Computed values

Within r2SCAN+rVV10, TlMnTiTe3 (No. 11) is found to have an energy separation to the next valence band of the same spin of 0.00 eV.

Within r2SCAN + spin-orbit coupling, hole carriers in BaIrP (No. 198) (remark: The undoped crystal's own electrons and holes change the coefficient by 10 μV/K or more up to 10²¹ per cm³ at 300 K, up to 10²¹ at 600 K and up to 10²¹ at 900 K, and the second set's often at heavier doping and lower temperature too. Those values, of which some even have their sign reversed, hang on the overlap, and on giving electrons and holes the same relaxation time. r2SCAN can close a real gap. HSE06 gives these bands no gap) is found to have a Seebeck coefficient (1e+18 cm⁻³ doping, 600 K) of 1 μV/K, a Seebeck coefficient (1e+19 cm⁻³ doping, 600 K) of 1 μV/K, a Seebeck coefficient (1e+20 cm⁻³ doping, 600 K) of 1 μV/K and a Seebeck coefficient (1e+21 cm⁻³ doping, 600 K) of 6 μV/K.

Within r2SCAN+U, Ti2OF5 (P3221) is found to have a modulus of the oxygen nuclear quadrupole coupling e²Qq/h of 0.978 MHz and a frequency of the uppermost O NQR line of 0.266 MHz.

La6InHf10Se6S20 (No. 12) was studied in r2SCAN meta-GGA, where its K_0 equals 34 GPa.